TiNb4Al (P4/mmm), spin-orbit: if heavy by r2SCAN with the coupling to phonons => Sommerfeld constant from r2SCAN with any spin-orbit coupling correction included 26.28 mJ/(mol K²)
W2CoB2 (Immm) by Eliashberg theory (on r2SCAN's linear response, with PBEsol's spin-orbit correction) => Sommerfeld constant from r2SCAN with any spin-orbit coupling correction included 8.19 mJ/(mol K²), anisotropic Eliashberg Tc with the r2SCAN functional (incl. SOC correction, if any) 0.3 K, r2SCAN electron-phonon coupling constant λ including any spin-orbit correction 0.34, r2SCAN superconducting transition temperature from isotropic Eliashberg theory including any spin-orbit correction 0.1 K, clean-limit λL (r2SCAN, SOC-corrected where applicable) 55 nm, clean-limit coherence length (r2SCAN, with any SOC correction) 2957 nm